Computed values

When (CO2)(BrCl) (P21) is calculated with HSE06+D3, the unit cell volume is 227.5 Å³ and the number of atoms in the cell is 10. When TaNbFe (Imma) is calculated with HISS, the volume of the unit cell is 184.7 Å³ and the number of formula units Z is 4.